DFT results

KCoS<sub>2</sub>O<sub>8</sub> (space group C2/m)
functional: r2SCAN+U
potassium 3p occupation number per atom: 6.0
mean energy of the filled potassium 3p states measured from the valence band edge: -10.64 eV
cobalt 3d occupation number per atom: 6.8
mean energy of the filled cobalt 3d states measured from the valence band edge: -4.70 eV
sulfur 3p occupation number per atom: 1.2
mean energy of the filled sulfur 3p states measured from the valence band edge: -6.10 eV

Fe<sub>4</sub>ScB (space group P6/mmm)
functional: r2SCAN
scandium 3d occupation number per atom: 1.9
centroid of the occupied Sc 3d PDOS (E<sub>F</sub> = 0): -2.11 eV
iron 3d occupation number per atom: 6.8
centroid of the occupied Fe 3d PDOS (E<sub>F</sub> = 0): -2.59 eV
boron 2p occupation number per atom: 2.8
centroid of the occupied B 2p PDOS (E<sub>F</sub> = 0): -4.08 eV

Th<sub>5</sub>GaSe<sub>4</sub> (space group I4/m)
functional: r2SCAN+rVV10
gallium 4s occupation number per atom: 1.1
centroid of the occupied Ga 4s PDOS (E<sub>F</sub> = 0): -6.07 eV
gallium 4p occupation number per atom: 2.2
centroid of the occupied Ga 4p PDOS (E<sub>F</sub> = 0): -1.55 eV
thorium 6d occupation number per atom: 2.8
centroid of the occupied Th 6d PDOS (E<sub>F</sub> = 0): -3.07 eV

Mg<sub>2</sub>VO<sub>7</sub>P (space group Cm)
functional: r2SCAN
vanadium 3d occupation number per atom: 2.9
mean energy of the filled vanadium 3d states measured from the valence band edge: -3.23 eV
phosphorus 3p occupation number per atom: 1.0
mean energy of the filled phosphorus 3p states measured from the valence band edge: -4.97 eV
oxygen 2p occupation number per atom: 5.1
mean energy of the filled oxygen 2p states measured from the valence band edge: -2.35 eV

In<sub>16</sub>Co<sub>3</sub>La<sub>4</sub> (space group P4/mmm)
functional: r2SCAN
indium 5s occupation number per atom: 1.1
centroid of the occupied In 5s PDOS (E<sub>F</sub> = 0): -5.50 eV
indium 5p occupation number per atom: 1.9
centroid of the occupied In 5p PDOS (E<sub>F</sub> = 0): -2.83 eV

Al<sub>3</sub>Mn<sub>4</sub>Y<sub>2</sub>C<sub>3</sub> (space group C2/c)
functional: r2SCAN
yttrium 4d occupation number per atom: 2.2
manganese 3d occupation number per atom: 5.6
centroid of the occupied Mn 3d PDOS (E<sub>F</sub> = 0): -2.63 eV
aluminum 3p occupation number per atom: 2.4
centroid of the occupied Al 3p PDOS (E<sub>F</sub> = 0): -3.14 eV
carbon 2p occupation number per atom: 3.4

IrRh<sub>3</sub>Y<sub>2</sub>Si<sub>4</sub> (space group P-4m2)
functional: r2SCAN
silicon 3p occupation number per atom: 2.8
centroid of the occupied Si 3p PDOS (E<sub>F</sub> = 0): -4.21 eV

BeBiKF<sub>6</sub> (space group P2<sub>1</sub>/m)
functional: r2SCAN
fluorine 2p occupation number per atom: 5.7
mean energy of the filled fluorine 2p states measured from the valence band edge: -2.50 eV

MnPt5Bi (space group P4/mmm)
functional: r2SCAN
manganese 3d occupation number per atom: 5.5
centroid of the occupied Mn 3d PDOS (E<sub>F</sub> = 0): -2.85 eV
platinum 5d occupation number per atom: 9.0
centroid of the occupied Pt 5d PDOS (E<sub>F</sub> = 0): -3.22 eV
bismuth 6s occupation number per atom: 1.8
centroid of the occupied Bi 6s PDOS (E<sub>F</sub> = 0): -11.49 eV

Ag<sub>3</sub>Br<sub>2</sub>Cl<sub>2</sub> (space group P-1)
functional: r2SCAN+rVV10
silver 4d occupation number per atom: 9.8
centroid of the occupied Ag 4d PDOS (E<sub>F</sub> = 0): -2.85 eV
bromine 4p occupation number per atom: 5.4
centroid of the occupied Br 4p PDOS (E<sub>F</sub> = 0): -2.58 eV
chlorine 3p occupation number per atom: 5.5
centroid of the occupied Cl 3p PDOS (E<sub>F</sub> = 0): -3.31 eV

YNb2O5N (space group P1)
functional: r2SCAN
yttrium 4d occupation number per atom: 1.1
mean energy of the filled yttrium 4d states measured from the valence band edge: -3.39 eV
niobium 4d occupation number per atom: 2.6
mean energy of the filled niobium 4d states measured from the valence band edge: -3.92 eV
oxygen 2p occupation number per atom: 4.9
mean energy of the filled oxygen 2p states measured from the valence band edge: -3.08 eV

C<sub>32</sub>H<sub>26</sub>N<sub>2</sub>O<sub>4</sub> (space group P-1)
functional: r2SCAN+rVV10
nitrogen 2p occupation number per atom: 3.2
mean energy of the filled nitrogen 2p states measured from the valence band edge: -5.71 eV

C30H20Cu4N2O16 (space group P-1)
functional: r2SCAN+rVV10
carbon 2p occupation number per atom: 2.5
mean energy of the filled carbon 2p states measured from the valence band edge: -5.52 eV
oxygen 2p occupation number per atom: 4.7
mean energy of the filled oxygen 2p states measured from the valence band edge: -4.25 eV

Ni<sub>2</sub>CoV (space group P4/mmm)
functional: r2SCAN
vanadium 3d occupation number per atom: 3.9
centroid of the occupied V 3d PDOS (E<sub>F</sub> = 0): -2.92 eV
cobalt 3d occupation number per atom: 7.9
centroid of the occupied Co 3d PDOS (E<sub>F</sub> = 0): -2.43 eV
nickel 3d occupation number per atom: 8.8
centroid of the occupied Ni 3d PDOS (E<sub>F</sub> = 0): -2.53 eV

Ga<sub>3</sub>ZnMg<sub>3</sub>Ge<sub>2</sub> (space group P-62m)
functional: r2SCAN
germanium 4s occupation number per atom: 1.5
centroid of the occupied Ge 4s PDOS (E<sub>F</sub> = 0): -8.87 eV
germanium 4p occupation number per atom: 3.5
centroid of the occupied Ge 4p PDOS (E<sub>F</sub> = 0): -3.39 eV

In<sub>2</sub>MnO<sub>5</sub> (space group Pnma)
functional: r2SCAN+U
oxygen 2p occupation number per atom: 4.9
mean energy of the filled oxygen 2p states measured from the valence band edge: -2.69 eV

erbium manganite (space group Pnma)
functional: r2SCAN+U
erbium 5d occupation number per atom: 1.2
mean energy of the filled erbium 5d states measured from the valence band edge: -4.49 eV
manganese 3d occupation number per atom: 4.9
mean energy of the filled manganese 3d states measured from the valence band edge: -4.29 eV
oxygen 2p occupation number per atom: 5.0
mean energy of the filled oxygen 2p states measured from the valence band edge: -3.93 eV

AgPd<sub>3</sub>B (space group Pm-3m)
functional: r2SCAN
palladium 4d occupation number per atom: 9.3
centroid of the occupied Pd 4d PDOS (E<sub>F</sub> = 0): -3.12 eV
silver 4d occupation number per atom: 9.9
centroid of the occupied Ag 4d PDOS (E<sub>F</sub> = 0): -3.85 eV
boron 2p occupation number per atom: 2.3
centroid of the occupied B 2p PDOS (E<sub>F</sub> = 0): -4.82 eV

Sn<sub>4</sub>Ni<sub>15</sub>Mg (space group P4/mmm)
functional: r2SCAN
nickel 3d occupation number per atom: 8.9
centroid of the occupied Ni 3d PDOS (E<sub>F</sub> = 0): -1.77 eV
tin 5s occupation number per atom: 1.5
centroid of the occupied Sn 5s PDOS (E<sub>F</sub> = 0): -8.50 eV
tin 5p occupation number per atom: 3.0
centroid of the occupied Sn 5p PDOS (E<sub>F</sub> = 0): -4.54 eV

In<sub>3</sub>Rh<sub>4</sub>La<sub>2</sub> (space group Cmce)
functional: r2SCAN
indium 5s occupation number per atom: 1.1
centroid of the occupied In 5s PDOS (E<sub>F</sub> = 0): -6.13 eV
indium 5p occupation number per atom: 2.0
centroid of the occupied In 5p PDOS (E<sub>F</sub> = 0): -2.83 eV

CaNiCu2Ga4 (space group R-3m)
functional: r2SCAN
gallium 4p occupation number per atom: 2.5
centroid of the occupied Ga 4p PDOS (E<sub>F</sub> = 0): -3.59 eV

Al<sub>2</sub>AgSc (space group P4/mmm)
functional: r2SCAN
scandium 3d occupation number per atom: 2.1
centroid of the occupied Sc 3d PDOS (E<sub>F</sub> = 0): -1.67 eV
silver 4d occupation number per atom: 9.7
centroid of the occupied Ag 4d PDOS (E<sub>F</sub> = 0): -5.42 eV
aluminum 3p occupation number per atom: 2.4
centroid of the occupied Al 3p PDOS (E<sub>F</sub> = 0): -2.98 eV

SnAg<sub>3</sub>Ba (space group Imma)
functional: r2SCAN
barium 5p occupation number per atom: 6.0
centroid of the occupied Ba 5p PDOS (E<sub>F</sub> = 0): -14.29 eV
silver 4d occupation number per atom: 9.9
centroid of the occupied Ag 4d PDOS (E<sub>F</sub> = 0): -5.06 eV
tin 5s occupation number per atom: 1.6
centroid of the occupied Sn 5s PDOS (E<sub>F</sub> = 0): -7.52 eV

D019 Fe3Sn (space group P63/mmc)
functional: r2SCAN
iron 3d occupation number per atom: 6.8
centroid of the occupied Fe 3d PDOS (E<sub>F</sub> = 0): -2.73 eV
tin 5s occupation number per atom: 1.5
centroid of the occupied Sn 5s PDOS (E<sub>F</sub> = 0): -8.46 eV
tin 5p occupation number per atom: 3.3
centroid of the occupied Sn 5p PDOS (E<sub>F</sub> = 0): -3.96 eV